Computed values

[r2SCAN] In₈Pd₆Sc (R3̄, no. 148): cell volume V (hexagonal axes, 45 atoms) = 899.5 Å³